First-principles data

Crystal  Space group  System  Method  Result
orthorhombic KAgO2  Pmmm, orthorhombic  biaxially strained by -3% in the (001) plane  SCAN  electron effective mass 0.74 mₑ
HfSnSe3  R-3  -  rev-vdW-DF2  formation energy -0.89 eV atom⁻¹
tetragonal ZnGaAl2  P4/mmm, tetragonal  -  r2SCAN  abs(CQ) for Ga 9.84 MHz; highest Ga NQR frequency 4.92 MHz; Vzz at the Al nucleus 0.46 ×10²¹ V/m²; η of the EFG at Al 0.26; abs(CQ) for Al 1.64 MHz; highest Al NQR frequency 0.487 MHz
trigonal EuCd2P2  P-3m1, trigonal  neutral vacancy on the P sublattice, P-rich  r2SCAN  defect formation energy (no ionic relaxation) 2.90 eV; ΔM_net 0.8 μ_B
cubic TiCu4Au  F-43m, cubic  -  r2SCAN  CIELAB lightness 79; a* 1; CIELAB b* -4; C*ab 5
tetragonal ZnIn2GeN4  I-42m, tetragonal  temp. 600 K  r2SCAN  frequency at which the normalised accumulated lattice thermal conductivity for 100 nm crystallites reaches 50% 88 cm^-1; frequency at which the normalised accumulated lattice thermal conductivity for 100 nm crystallites reaches 90% 163 cm^-1
Ni2HfGa  Fm-3m  (100) surface, ending in half a plane of Ni over HfGa  r2SCAN  vacuum work function 4.30 eV
tetragonal NbMnRu2  P4/mmm, tetragonal  -  r2SCAN  density of electronic states at εF 0.36 per eV per atom